Computed values

crystal, space group, functional, modulus of rigidity [GPa], elastic modulus (E) [GPa], Poisson ratio, mass per unit volume [g/cm³], inverse volume compressibility [GPa], AU
AgGaSeS, I2_12_12_1, r2SCAN meta-GGA, 16.8, 46.1, 0.37, 5.19, 60.4, 0.90